DFT results

| Crystal | Symmetry | Case | Functional | Remark | Result |
|---|---|---|---|---|---|
| NaHf2(AsO4)3 | R-3c | Mo on As's site | r²SCAN with HSE06 band edges | - | unpaired electron number in the q = +1 state 0.00; unpaired electron number in the q = 0 state 1; unpaired electron number in the q = -1 state 2 |
| Y3CuO6 | P-1 | V on Cu's site | r²SCAN with HSE06 band edges | further charges may be stable | unpaired electron number in the q = +2 state 0.00; unpaired electron number in the q = +1 state 1 |
| diamond-cubic germanium | - | point defect Te$_\text{Ge}$ | r²SCAN with HSE06 band edges | - | unpaired electron number in the q = +2 state 0.00; unpaired electron number in the q = +1 state 1; unpaired electron number in the q = 0 state 0.00 |
| PRuSe | #14 | point defect O$_\text{Se}$ | r²SCAN with HSE06 band edges | further charges may be stable | unpaired electron number in the q = +2 state 0.00; unpaired electron number in the q = 0 state 0.00; unpaired electron number in the q = -1 state 1; unpaired electron number in the q = -2 state 0.00 |
| B$_4$O$_{11}$Sc$_2$Sr$_2$ | #2 | point defect Be$_\text{B}$, Wyck. 2i, x/a = 0.15, y/b = 0.84, z/c = 0.9 | r²SCAN with HSE06 band edges | further charges may be stable | unpaired electron number in the q = +1 state 0.00; unpaired electron number in the q = 0 state 1; unpaired electron number in the q = -1 state 0.00 |
| GaS | R-3m | S vacancy | r²SCAN+rVV10 with HSE06 band edges | - | unpaired electron number in the q = 0 state 0.00; unpaired electron number in the q = -1 state 1; unpaired electron number in the q = -2 state 0.00 |
| La2Zr2O7 | Fd-3m | interstitial Zr | r²SCAN with HSE06 band edges | further charges may be stable | unpaired electron number in the q = +4 state 0.00; unpaired electron number in the q = +2 state 2; unpaired electron number in the q = -2 state 0.00 |
| InO$_6$Sr$_2$Ta | #14 | point defect F$_\text{O}$, Wyckoff position 4e at (0.19, 0.02, 0.26) | r²SCAN with HSE06 band edges | further charges may be stable | unpaired electron number in the q = +1 state 0.00; unpaired electron number in the q = 0 state 1; unpaired electron number in the q = -1 state 0.00 |
| orthorhombic lanthanum orthotantalate | - | point defect Vac$_\text{O}$, site at 0 0.09 0.58, multiplicity 4, Wyckoff letter a | r²SCAN with HSE06 band edges | further charges may be stable; The perfect crystal gains by a distortion that a defect or a carrier set off in the larger supercell, so it is probably unstable at 0 K, and these numbers are for the undistorted form | unpaired electron number in the q = +2 state 0.00; unpaired electron number in the q = +1 state 1; unpaired electron number in the q = 0 state 0.00 |
| Ca$_7$Ge$_3$H$_3$Li | #62 | point defect Vac$_\text{Ge}$, 4c site (0.39, 0.25, 0.42) | r²SCAN with HSE06 band edges | further charges may be stable | unpaired electron number in the q = +3 state 1; unpaired electron number in the q = +2 state 0.00 |
| andalusite (Al$_2$O$_5$Si) | - | point defect Mn$_\text{Al}$, Wyckoff position 4e at (0, 0, 0.24) | r²SCAN with HSE06 band edges | - | unpaired electron number in the q = +1 state 3; unpaired electron number in the q = 0 state 4; unpaired electron number in the q = -1 state 5 |
| Sm2O2(CN2) | P-3m1 | O vacancy | r²SCAN with HSE06 band edges | further charges may be stable | unpaired electron number in the q = +2 state 0.00; unpaired electron number in the q = +1 state 1; unpaired electron number in the q = 0 state 0.00; unpaired electron number in the q = -1 state 1 |